Computed values

We ran r2SCAN+U on Cs3 Mn1 O3 (P1̄, triclinic) and found that its average Cs vibrational frequency ω_av is 70 cm^-1, its average Mn vibrational frequency ω_av is 257 cm^-1 and its average O vibrational frequency ω_av is 317 cm^-1. When Te4 Zr5 (I4/m, tetragonal) is calculated with r²SCAN, the average Zr vibrational frequency ω_av is 155 cm^-1 and the average Te vibrational frequency ω_av is 124 cm^-1. We ran r2SCAN+U on Cr1 Ir1 O6 Y1 (P3̄1c, trigonal) and found that its average Y vibrational frequency ω_av is 156 cm^-1, its average Cr vibrational frequency ω_av is 296 cm^-1, its average Ir vibrational frequency ω_av is 196 cm^-1 and its average O vibrational frequency ω_av is 446 cm^-1. We ran r2SCAN+rVV10 on Bi2Te2S (R3m) and found that its average Bi vibrational frequency ω_av is 70 cm^-1, its average Te vibrational frequency ω_av is 96 cm^-1 and its average S vibrational frequency ω_av is 173 cm^-1. When Ga3AsSe3 (Cm) is calculated with r2SCAN+rVV10, the average Ga vibrational frequency ω_av is 176 cm^-1, the average As vibrational frequency ω_av is 191 cm^-1 and the average Se vibrational frequency ω_av is 148 cm^-1. When F6 Ir1 Zn1 (R3̄, rhombohedral) is calculated with r²SCAN, the average Zn vibrational frequency ω_av is 180 cm^-1, the average Ir vibrational frequency ω_av is 194 cm^-1 and the average F vibrational frequency ω_av is 309 cm^-1. We ran r²SCAN on La1 Ni1 Sn2 (Cmcm, orthorhombic) and found that its average La vibrational frequency ω_av is 96 cm^-1, its average Ni vibrational frequency ω_av is 170 cm^-1 and its average Sn vibrational frequency ω_av is 122 cm^-1. We ran r2SCAN+rVV10 on Al1 Ca3 Na3 Sb4 (P6₃mc, hexagonal) and found that its average Na vibrational frequency ω_av is 145 cm^-1, its average Ca vibrational frequency ω_av is 144 cm^-1, its average Al vibrational frequency ω_av is 269 cm^-1 and its average Sb vibrational frequency ω_av is 98 cm^-1.